Simulation summary

According to HSE06+SOC, holes in the valence band of AlSiP [P3m1] has a Seebeck coefficient at 600 K and a carrier concentration of 1e+18 cm⁻³ of 618 uV/K, a Seebeck coefficient at 600 K and a carrier concentration of 1e+19 cm⁻³ of 420 uV/K, a Seebeck coefficient at 600 K and a carrier concentration of 1e+20 cm⁻³ of 230 uV/K and a Seebeck coefficient at 600 K and a carrier concentration of 1e+21 cm⁻³ of 83 uV/K. According to HSE06+SOC, holes in the valence band of ZrCuSiAs [P4/nmm] has a Seebeck coefficient at 600 K and a carrier concentration of 1e+18 cm⁻³ of -13 uV/K, a Seebeck coefficient at 600 K and a carrier concentration of 1e+19 cm⁻³ of -13 uV/K, a Seebeck coefficient at 600 K and a carrier concentration of 1e+20 cm⁻³ of -14 uV/K and a Seebeck coefficient at 600 K and a carrier concentration of 1e+21 cm⁻³ of -17 uV/K. At the HSE06+SOC level, electrons in As2Te5 [C2/m] shows a Seebeck coefficient at 600 K and a carrier concentration of 1e+18 cm⁻³ of 10 uV/K, a Seebeck coefficient at 600 K and a carrier concentration of 1e+19 cm⁻³ of -4 uV/K, a Seebeck coefficient at 600 K and a carrier concentration of 1e+20 cm⁻³ of -98 uV/K and a Seebeck coefficient at 600 K and a carrier concentration of 1e+21 cm⁻³ of -44 uV/K. According to HSE06+SOC, negative charge carriers (e⁻) in Ag2SnTe2S [Cmc21] has a Seebeck coefficient at 600 K and a carrier concentration of 1e+18 cm⁻³ of -306 uV/K, a Seebeck coefficient at 600 K and a carrier concentration of 1e+19 cm⁻³ of -142 uV/K and a Seebeck coefficient at 600 K and a carrier concentration of 1e+20 cm⁻³ of -83 uV/K.